| Formula | Symmetry | Functional | Result |
|---|---|---|---|
| YCo$_2$CmO$_6$ | Pmc2$_1$, no. 26 | HSE06 | magnitude of the largest Cm magnetic moment within an atomic sphere 6.38 μB |
| Ce$_2$ONTe | I-4m2, no. 119 | HSE06 | largest magnitude of the magnetisation integrated over one Ce-centred atomic sphere 0.55 μB |